Simulation summary

moganite (silicon(IV) oxide), Ga substituting for Si (Ga_Si)
functional: the study of a defect (r2SCAN, along one configuration coordinate)
width of the defect's emission band at half its height, at 300 K: 0.84 eV
defect's Huang-Rhys factor: 17.2

SrBi2O4 (space group C2/m), Sn substituting for Bi (Sn_Bi)
functional: the study of a defect (r2SCAN+rVV10, along one configuration coordinate)
width of the defect's emission band at half its height, at 300 K: 0.55 eV
defect's Huang-Rhys factor: 19.6

willemite (zinc orthosilicate), Cu substituting for Zn (Cu_Zn)
functional: the study of a defect (r2SCAN, along one configuration coordinate)
width of the defect's emission band at half its height, at 300 K: 0.66 eV
defect's Huang-Rhys factor: 17.3

Bi2Ge3O9 (space group P63/m), Pb on Bi's site
functional: the study of a defect (r2SCAN, along one configuration coordinate)
width of the defect's emission band at half its height, at 300 K: 0.55 eV
defect's Huang-Rhys factor: 13.0